Calculated properties

We ran GGA-PBE on LuZr3 [Pm-3m] and found that its cell volume (Z = 1) is 97.04 Å³.

We ran r2SCAN+rVV10 on In₄ICl₃ [No. 65] and found that its volume of the conventional unit cell is 539.2 Å³, its number of atoms in the cell is 16 and its volume per atom is 33.70 Å³.

When Sc₈RuIr₂ [No. 12] is calculated with r²SCAN, the unit cell volume is 444.2 Å³ and the number of atoms in the cell is 22.

We ran SevenNet-l3i5 (machine-learned potential) on InAlZnO₄ [No. 8] and found that its volume of the conventional unit cell (Z = 2) is 162.8 Å³ and its volume per atom is 11.63 Å³.

We ran r²SCAN on K₂MgCdBr₆ [No. 31] and found that its volume of the unit cell is 591.0 Å³ and its number of atoms in the cell is 20.

When Li4Mn2TiSnO8 [P4122] is calculated with r2SCAN+U, the cell volume V (64 atoms) is 644.5 Å³ and the volume per atom is 10.07 Å³.

We ran r²SCAN on Si₄CGe₃ [No. 38] and found that its conventional cell volume is 295.2 Å³, its number of atoms in the cell is 16 and its volume per atom is 18.45 Å³.

We ran GGA-PBEsol on magnesium orthotitanate [No. 164] and found that its conventional cell volume is 158.1 Å³ and its number of atoms in the cell is 14.

We ran GGA-PBEsol on Ba₂AlGeP [No. 11] and found that its volume of the conventional unit cell is 315.2 Å³ and its number of formula units Z is 2.

We ran r²SCAN on HfZrZn2Ga4 [I4/mmm] and found that its unit cell volume (16 atoms) is 261.1 Å³.

We ran r²SCAN on SrCu₄Sn₂ [No. 140] and found that its cell volume is 518.2 Å³ and its number of atoms in the cell is 28.

When Ge₂Si₂C [No. 8] is calculated with r2SCAN+rVV10, the unit cell volume is 334.1 Å³, the number of formula units Z is 4 and the volume per atom is 16.71 Å³.